First-principles data

| formula | symmetry | method | cell volume (30 atoms) [Å³] | volume per atom [Å³] |
|---|---|---|---|---|
| Ti2NbCu12 | I4/m | GGA-PBEsol | 369.7 | 12.32 |